## Cs2Rb3IO6 [C2/m]
r²SCAN results
average volume per atom: 20.7 Å³ per atom

## Ge2 N2 Sr3 [P21/m], conduction electrons
HSE06+SOC results
Seebeck coefficient at 600 K and a carrier concentration of 1e+18 cm⁻³: -5 uV/K
Seebeck coefficient at 600 K and a carrier concentration of 1e+19 cm⁻³: -5 uV/K
Seebeck coefficient at 600 K and a carrier concentration of 1e+20 cm⁻³: -5 uV/K
Seebeck coefficient at 600 K and a carrier concentration of 1e+21 cm⁻³: -3 uV/K

## Ba1 O6 Si1 Te1 [P-31c]
r²SCAN results
vibrational free energy at 50 K: 79 meV per atom
vibrational free energy at 100 K: 77 meV per atom
vibrational free energy at 200 K: 69 meV per atom
vibrational free energy at 298 K: 54 meV per atom
vibrational free energy at 600 K: -23 meV per atom
vibrational free energy at 1000 K: -180 meV per atom

## CdO [Fm-3m], +2.4% biaxial strain in the (001) plane, other dimensions held
GGA-PBEsol results
softest optical mode frequency at q = 0 (negative if unstable): 195.2 cm^-1

## Au1 Sb1 Sr2 [Fm-3m], temperature: 300, bands: hse06, carriers: electrons, doping: 19
AMSET without the carriers' screening of phonons (r2SCAN's bands fitted to HSE06's, with spin-orbit coupling) results
S (AMSET, ne = 10¹⁹ cm⁻³, T = 300 K): -254 uV/K
maximum n-type power factor at 300 K (AMSET): 61.8 μW/(cm K²)
maximum n-type power factor along the best axis at 300 K (AMSET): 61.8 μW/(cm K²)
AMSET peak σS² along the most favourable axis divided by σS² along the least favourable axis at equal n-type doping and 300 K: 1.0
peak n-type ZT at 300 K with an assumed lattice thermal conductivity: 0.68

## Au4 Ba2 In3 Sb1 [P-4m2], 121Sb nuclear gamma resonance (NGR) spectrum
r²SCAN results
Sb Mössbauer shift δ (w.r.t. InSb): -1.10 mm/s
Sb quadrupole coupling constant: 6.33 mm/s
Sb-site Vzz: -14.4 ×10²¹ V/m²
(Vxx − Vyy)/Vzz at the Sb site: 0.00

## Nb1 Ni1 O4 [P-1]
r²SCAN results
average volume per atom: 10.4 Å³ per atom

## Se2 Ta1 [C2/m]
r2SCAN+rVV10 results
DOS at the Fermi level: 0.40 per eV per atom